Calculated properties

r2SCAN+rVV10 run on rhombohedral CaBaNH (space group R-3m) finished: volume = 18.8 Å³ per atom
r2SCAN run on Eu2NiWO6 (space group I4/m) finished: theoretical band gap = 0.06 eV
PBEsol run on hexagonal Fe2BaS4 (space group P6322), ε = +2% along [11-20], all other strain components zero finished: theoretical smallest direct gap = 0.480 eV
r2SCAN+rVV10 run on InTeI (space group Pmmn) finished: density = 5.83 g/cm³, energy above competing phases = 67 meV/atom, cohesive energy = 2.66 eV/atom; vs experiment: InTeI (monoclinic, P21/c): density = 5.07 g/cm³ (experimental density, not X-ray)
r2SCAN+rVV10 run on rhombohedral CrFeF6 (space group R-3) finished: splitting of the conduction edge between the spins = 2.64 eV
PBE+D3(BJ) run on monoclinic SnTiSSe3 (space group Pm), sheet, 1-layer slab finished: cleavage energy = 0.39 J/m²
AM05+SOC run on cubic AlB3N4 (space group P-43m) finished: theoretical smallest direct gap = 3.441 eV
r2SCAN run on trigonal GeBrCl4 (space group P-3), gap: HSE06, wavelength: 589, thickness: 500 finished: theoretical Kane energy of the transition across the least direct gap = 0.00 eV
r2SCAN run on ScPtIn (space group P-62m), no spin finished: density = 10.12 g/cm³, cohesive energy = 5.06 eV/atom, states at Fermi level = 0.75 per eV per atom
r2SCAN run on monoclinic Ni3Mg5Sb (space group C2) finished: magnetic moment = 0.00 μB per atom
a test of r2SCAN+U+rVV10's magnetic order (no splitting calculated) run on VTcBr6 (space group P42/m) finished: mean altermagnetic splitting in HSE06 = 0.000 eV
r2SCAN run on hexagonal Nb2CN (space group P63/mmc) finished: volume = 11.2 Å³ per atom